Simulation summary

DFT-r2SCAN run on Ba2AuGa4Ge3 (P-4m2) finished: ratio of absorption cross-section to particle volume for a small sphere suspended in water at wavelengths of 400 to 700 nm = 13 μm²/μm³, ratio of absorption cross-section to particle volume for a small sphere suspended in water at wavelengths of 700 to 1350 nm = 4.5 μm²/μm³
DFT-r2SCAN run on ScPd6Pt (P4/mmm) finished: ratio of absorption cross-section to particle volume for a small sphere suspended in water at wavelengths of 400 to 700 nm = 13 μm²/μm³, ratio of absorption cross-section to particle volume for a small sphere suspended in water at wavelengths of 700 to 1350 nm = 4.8 μm²/μm³
DFT-r2SCAN run on Ba2Zn4In3Ge (P-4m2) finished: ratio of absorption cross-section to particle volume for a small sphere suspended in water at wavelengths of 400 to 700 nm = 17 μm²/μm³, ratio of absorption cross-section to particle volume for a small sphere suspended in water at wavelengths of 700 to 1350 nm = 6.5 μm²/μm³
DFT-r2SCAN run on Ca2ZrIr3 (P63/mmc) finished: ratio of absorption cross-section to particle volume for a small sphere suspended in water at wavelengths of 400 to 700 nm = 16 μm²/μm³, ratio of absorption cross-section to particle volume for a small sphere suspended in water at wavelengths of 700 to 1350 nm = 5.0 μm²/μm³
DFT-r2SCAN run on Ca3Mg7Zn2 (R-3m) finished: ratio of absorption cross-section to particle volume for a small sphere suspended in water at wavelengths of 400 to 700 nm = 23 μm²/μm³, ratio of absorption cross-section to particle volume for a small sphere suspended in water at wavelengths of 700 to 1350 nm = 2.6 μm²/μm³
DFT-r2SCAN run on Zr8C2O (C2/m) finished: ratio of absorption cross-section to particle volume for a small sphere suspended in water at wavelengths of 400 to 700 nm = 16 μm²/μm³, ratio of absorption cross-section to particle volume for a small sphere suspended in water at wavelengths of 700 to 1350 nm = 5.8 μm²/μm³
DFT-r2SCAN run on ZrNb2As (Cmcm) finished: ratio of absorption cross-section to particle volume for a small sphere suspended in water at wavelengths of 400 to 700 nm = 12 μm²/μm³, ratio of absorption cross-section to particle volume for a small sphere suspended in water at wavelengths of 700 to 1350 nm = 4.3 μm²/μm³
DFT-r2SCAN run on ZrCo3B2 (P6/mmm) finished: ratio of absorption cross-section to particle volume for a small sphere suspended in water at wavelengths of 400 to 700 nm = 15 μm²/μm³, ratio of absorption cross-section to particle volume for a small sphere suspended in water at wavelengths of 700 to 1350 nm = 3.6 μm²/μm³
DFT-r2SCAN run on WNi2 (Immm) finished: ratio of absorption cross-section to particle volume for a small sphere suspended in water at wavelengths of 400 to 700 nm = 8.6 μm²/μm³, ratio of absorption cross-section to particle volume for a small sphere suspended in water at wavelengths of 700 to 1350 nm = 3.4 μm²/μm³
r2SCAN+rVV10 run on ordered Ta2Se0.5S0.5 (P4mm) finished: ratio of absorption cross-section to particle volume for a small sphere suspended in water at wavelengths of 400 to 700 nm = 16 μm²/μm³, ratio of absorption cross-section to particle volume for a small sphere suspended in water at wavelengths of 700 to 1350 nm = 4.3 μm²/μm³
DFT-r2SCAN run on Au2Bi (I4/mmm) finished: ratio of absorption cross-section to particle volume for a small sphere suspended in water at wavelengths of 400 to 700 nm = 10 μm²/μm³, ratio of absorption cross-section to particle volume for a small sphere suspended in water at wavelengths of 700 to 1350 nm = 3.1 μm²/μm³
DFT-r2SCAN run on In5Te (Cm) finished: ratio of absorption cross-section to particle volume for a small sphere suspended in water at wavelengths of 400 to 700 nm = 11 μm²/μm³, ratio of absorption cross-section to particle volume for a small sphere suspended in water at wavelengths of 700 to 1350 nm = 2.8 μm²/μm³